Computed values

r²SCAN gives ScZrPS in R3m an atomic volume of 18 Å³/atom. GGA-PBE gives Ti2VO6 in P42/mnm a shear modulus G of 94 GPa and a Young's modulus E of 239 GPa. GGA-PBE predicts that Ni2Al2Si in P-3m1 has an atomic volume of 13 Å³/atom. PET-MAD-S 1.6 (machine-learned potential) gives NbCu2Ir in P4/mmm a GH of 45.59 GPa, a VRH Young's modulus of 126.3 GPa, a c11 of 261.1 GPa, a c12 of 224.8 GPa, a c13 of 137.5 GPa and a c33 of 200.0 GPa. GFN1-xTB (tight binding) gives zinc-blende AlP in F-43m (+0.5% equibiaxial strain in (001)) a ΔE vs. the undeformed cell of 0.350 meV per atom and an average in-plane normal stress (+ tensile, − compressive) of 0.494 GPa. DFT-LDA predicts that Cs4As3Cl3 in Cm has an atomic volume of 36 Å³/atom. r²SCAN gives Sr2ZrReO6 in I4/m a density ρ of 6.87 g/cm3 and a cohesive energy per atom of 6.34 eV per atom. r²SCAN gives Ba2Rh3Ir in R-3m a solar absorptance of a flat surface of 39 %, a localised surface plasmon Q factor (−ε1/ε2) for 633 nm light of 0.29, an optical reflectance for 633 nm light of 61 %, a light transmittance τv of a layer of thickness 10 nm under daylight illumination of 26 %, a 633 nm reflectivity contrast between light polarizations of 10 points and an average interband ε2 from 800 to 2500 nm of 45.1. a learned potential, which relaxed it where DFT didn't gives CaLa2Ir3C3 in Pmmm a volume after relaxation with a machine-learning potential only of 18.21 Å³/atom, a formation energy (MLIP relaxation, no DFT) of -0.292 eV per atom and an E_hull (ML potential only, no DFT relaxation) of 177 meV per atom. GGA-PBEsol predicts that Li12Zn3Al3Sn2 in Imm2 has a density ρ of 3.17 g/cm3 and a DOS(EF) of 0.24 per eV per atom. DD-r2SCANH predicts that α-quartz SiO2 in P3221 has a bandgap difference (lowest direct − fundamental, DD-r2SCANH) of 0.31 eV. SevenNet-0 (machine-learned potential) gives hcp Rb in P63/mmc (remark: doubtful: the result may have an error that comes from the set-up or the analysis) a total energy with respect to the body-centered cubic phase of 0.00 meV per atom.